Calculated properties

crystal	symmetry	case	functional	result
InTi3N	Cmmm	(100) surface plane, TiIn termination above Ti and, on the other side, Ti termination above N	r²SCAN	average surface formation energy 1.79 J m⁻²; isotropic part of the mean tensile surface stress 2.4 N/m
SrSi7N10	Pc	(100) surface plane, half a plane of Sr termination above N	r²SCAN	average surface formation energy 1.63 J m⁻²; occupied surface-state energy relative to the VBM 0.26 eV; unoccupied surface-state position below the conduction band edge 0.94 eV; isotropic part of the mean tensile surface stress -1.2 N/m
Zn2CdSe3	Cc	(33-1) surface plane, Zn2CdSe3 termination above Zn2CdSe3	r²SCAN+rVV10	average surface formation energy 0.52 J m⁻²; isotropic part of the mean tensile surface stress 0.3 N/m
PtZnSr3O6	R-3c	(01-12) surface plane, O termination above Sr and, on the other side, O termination above SrZn	r²SCAN	average surface formation energy 1.19 J m⁻²; occupied surface-state energy relative to the VBM 0.14 eV; unoccupied surface-state position below the conduction band edge 1.99 eV; isotropic part of the mean tensile surface stress 0.6 N/m
CdAlAsSe	R3m	(10-11) surface, ending in Se over Al and, on the other side, ending in Cd over As	r²SCAN+rVV10	average surface formation energy 0.91 J m⁻²; isotropic part of the mean tensile surface stress 0.5 N/m
Ta5N6	P6_3/mcm	(10-10) surface plane, Ta2N2 termination above Ta2N2 and, on the other side, TaN2 termination above Ta2N2	r²SCAN	average surface formation energy 2.65 J m⁻²; isotropic part of the mean tensile surface stress 0.7 N/m
type-I clathrate Na4Si23	-	(100) surface plane, Na (out of Na3Si6) termination above 2 Si and, on the other side, Na2Si6 (out of Na3Si6) termination above 2 Si	r²SCAN	average surface formation energy 0.84 J m⁻²; isotropic part of the mean tensile surface stress -0.3 N/m
SnIn2MgAs4	I-42m	(101) surface plane, half a plane of Mg termination above As	r²SCAN+rVV10	average surface formation energy 0.95 J m⁻²; occupied surface-state energy relative to the VBM 0.66 eV; isotropic part of the mean tensile surface stress 0.3 N/m
Au3SrBa4	Cc	(102) surface plane, Au termination above Ba4SrAu2 and, on the other side, Ba4SrAu2 termination above Au	r²SCAN	average surface formation energy 0.47 J m⁻²; isotropic part of the mean tensile surface stress 0.3 N/m
Ni4CaB	P6/mmm	(10-10) surface plane, NiB termination above 4 Ni and, on the other side, Ca2Ni2 termination above NiB	r²SCAN	average surface formation energy 1.92 J m⁻²; isotropic part of the mean tensile surface stress 1.3 N/m
Al2Pt5Y	I4/mmm	(101) surface plane, Pt termination above Pt and Al and, on the other side, Pt termination above Al, Pt and Y	r²SCAN	average surface formation energy 1.89 J m⁻²; isotropic part of the mean tensile surface stress 1.8 N/m
Al2Zn9Y3	Immm	(011) surface plane, Zn termination above Zn and YZnAl and, on the other side, Zn termination above YZnAl	r²SCAN	average surface formation energy 1.28 J m⁻²; isotropic part of the mean tensile surface stress -0.2 N/m
CaCo3Si2	P6/mmm	(10-10) surface, ending in Si over 2 Co and, on the other side, ending in CaCo over Si	r²SCAN	average surface formation energy 1.95 J m⁻²; isotropic part of the mean tensile surface stress 0.7 N/m
CdMg3O4	Pmn2_1	(100) surface plane, O termination above 2 Mg and, on the other side, MgCdO2 termination above O	r²SCAN	average surface formation energy 1.37 J m⁻²; occupied surface-state energy relative to the VBM 0.35 eV; isotropic part of the mean tensile surface stress -0.2 N/m
GaCo4Mn2Si	R-3m	(10-11) surface plane, Co termination above Ga and, on the other side, Mn termination above Co and Si	r²SCAN	average surface formation energy 2.44 J m⁻²; isotropic part of the mean tensile surface stress 2.1 N/m
In2CuAgSe4	I-4	(101) surface plane, Ag termination above Se and, on the other side, Se termination above In, Se and In	r²SCAN+rVV10	average surface formation energy 0.51 J m⁻²; isotropic part of the mean tensile surface stress 0.1 N/m
PtRh3Y2	R-3m	(0001) surface plane, Pt termination above Y and, on the other side, Y termination above 3 Rh	r²SCAN	average surface formation energy 1.92 J m⁻²; isotropic part of the mean tensile surface stress 3.0 N/m
Zn5Zr4Hf	P4/mmm	(100) surface plane, HfZr4 termination above 5 Zn and, on the other side, 5 Zn termination above HfZr4	r²SCAN	average surface formation energy 2.07 J m⁻²; isotropic part of the mean tensile surface stress 2.8 N/m
EuCdSn	P63mc	(0001) surface, ending in Cd over Sn and, on the other side, ending in Eu over Sn	r²SCAN	average surface formation energy 0.75 J m⁻²; isotropic part of the mean tensile surface stress 0.3 N/m
ZnNiLa	P-62m	(11-21) surface plane, half a plane of Zn termination above Ni and, on the other side, half a plane of Zn termination above 2 Ni	r²SCAN	average surface formation energy 1.06 J m⁻²; isotropic part of the mean tensile surface stress 0.9 N/m
Pd2Mo3N	P4_132	(111) surface plane, Mo3N termination above Pd and, on the other side, Pd termination above 3 Pd	r²SCAN	average surface formation energy 2.56 J m⁻²; isotropic part of the mean tensile surface stress 2.1 N/m
Al18W2Mg3	Fd-3m	(111) surface plane, 3 Al termination above 3 Al and Mg and, on the other side, 6 Al termination above 3 Al	r²SCAN	average surface formation energy 1.11 J m⁻²; isotropic part of the mean tensile surface stress 1.8 N/m
Zn5Rh	Immm	(011) surface plane, half a plane of Zn termination above Zn and Zn and, on the other side, half a plane of Zn termination above Zn and Rh	r²SCAN	average surface formation energy 1.16 J m⁻²; isotropic part of the mean tensile surface stress 1.9 N/m
AlNb2	P4_2/mnm	(001) surface plane, 4 Nb termination above Nb6Al5 and, on the other side, Nb6Al5 termination above 4 Nb	r²SCAN	average surface formation energy 2.35 J m⁻²; isotropic part of the mean tensile surface stress 2.4 N/m
SnNbNi2	Fm-3m	(100) surface plane, NbSn termination above 2 Ni and, on the other side, 2 Ni termination above NbSn	r²SCAN	average surface formation energy 1.99 J m⁻²; isotropic part of the mean tensile surface stress 2.1 N/m
Cr2InSe4	Fd-3m	(111) surface plane, Cr termination above In and, on the other side, In termination above 3 Se	r²SCAN	average surface formation energy 0.46 J m⁻²; isotropic part of the mean tensile surface stress 0.8 N/m
Mg24Ho5	I-43m	(211) surface plane, Mg termination above 2 Mg and, on the other side, Mg termination above 2 Mg and 2 Mg	r²SCAN	average surface formation energy 0.93 J m⁻²; isotropic part of the mean tensile surface stress 0.7 N/m
La3Se4	I-43d	(211) surface plane, Se termination above Se and La and, on the other side, Se termination above La	r²SCAN+rVV10	average surface formation energy 0.80 J m⁻²; isotropic part of the mean tensile surface stress 0.7 N/m
Ca4SrBa15	P4/mmm	(001) surface plane, BaSr termination above 2 Ba and, on the other side, 2 Ba termination above BaCa, 2 Ba and BaCa	r²SCAN	average surface formation energy 0.33 J m⁻²; isotropic part of the mean tensile surface stress 0.5 N/m
GaIr5Mg2B2	P4/mbm	(100) surface plane, Mg termination above Ir and, on the other side, B termination above Ir	r²SCAN	average surface formation energy 2.27 J m⁻²; isotropic part of the mean tensile surface stress 1.8 N/m
RhCeSi3	I4mm	(101) surface plane, Si termination above Si and Rh and, on the other side, Ce termination above Si	r²SCAN	average surface formation energy 1.52 J m⁻²; isotropic part of the mean tensile surface stress 1.2 N/m
antiperovskite SnFe3C	Pm-3m	(111) surface plane, C termination above Fe3Sn and, on the other side, Fe3Sn termination above C	r²SCAN	average surface formation energy 1.65 J m⁻²; isotropic part of the mean tensile surface stress 1.7 N/m